Ti₂TaRu (#123) / r²SCAN / colour CIELAB (L*): 79 / colour CIELAB (a*): 1 / colour CIELAB (b*): -4 / colour CIELAB (C*): 4